| compound | space group | method | remark | magnetic moment [μB/formula unit] |
|---|---|---|---|---|
| W2NbCsSe6 | P-62m | r²SCAN+rVV10 | - | 0.00 |
| Pd2CuCd | P4/mmm | DFT (PBEsol) | - | 0.00 |
| AlFe6Ge2 | P-62m | AM05 | another spin order may be lower | 12.15 |
| Be2V5B4 | Immm | r2SCAN meta-GGA | - | 0.00 |
| Al2AuAgCa | P4/nmm | r2SCAN meta-GGA | - | 0.00 |
| Cd2P3I | C2/c | r²SCAN+rVV10 | - | 0.00 |
| AlNaK3H6 | P-3m1 | r2SCAN meta-GGA | - | 0.00 |
| Al16Mg5O3 | I4/mmm | DFT (PBEsol) | - | 0.00 |
| Tb2GeH3 | Cmcm | r2SCAN meta-GGA | 4f moments left out | 0.00 |
| MnTiBa2O6 | Fm-3m | HSE06 hybrid DFT | not the ground state | 3.0 |
| Cu6B12O25 | C2 | r²SCANh | the magnetic order is undecided | 2.00 |
| AuCoMn2P2 | Pmn21 | DFT (PBE) | another spin order may be lower | 7.40 |
| Co2As | Amm2 | r2SCAN meta-GGA | - | 0.00 |
| SnSr3I2 | Immm | r²SCAN+rVV10 | - | 0.00 |
| Al5Mn2Mg | I4/mmm | SOGGA11 | - | 0.00 |
| tetragonal Heusler SnFeRh2 | - | r2SCAN meta-GGA | - | 4.13 |
| BaHI | P4/nmm | DFT (PBE) | - | 0.00 |
| Co5Cr | P4/mmm | DFT-LDA | another spin order may be lower | 6.21 |
| InPd2Np2 | P4/mbm | DFT (PBEsol) | not the ground state | 7.76 |
| CrAlO2 | R-3m | r2SCAN meta-GGA | - | 0.00 |
| CuAu-I-type PdMn | - | LDA (VWN) | - | 0.00 |
| ThBiRaFrO6 | P4/nmm | r2SCAN meta-GGA | - | 0.00 |
| SnP | P-3m1 | r2SCAN meta-GGA | - | 0.00 |
| Mn4GeSe8 | R-3m | r2SCAN meta-GGA | - | 14.00 |
| LiAsSe | P2/c | r2SCAN meta-GGA | - | 0.00 |
| Rb4OI2 | I4/mmm | r²SCAN+rVV10 | - | 0.00 |
| Ni2La2O5 | Pbam | r²SCAN+U | - | 0.00 |
| Re2CrCa4O12 | R-3m | PBE+U | another spin order may be lower | 1.99 |
| SnZr2N | P63/mmc | r²SCAN+rVV10 | - | 0.00 |
| Al3AgFe2 | P4/mmm | DFT (PBEsol) | other calculations of this phase find no net moment | 0.78 |
| Rh2BaB2 | Fddd | r2SCAN meta-GGA | - | 0.00 |
| Sr3Ca4Co4GeP8O32 | P1 | r²SCAN+U | - | 0.00 |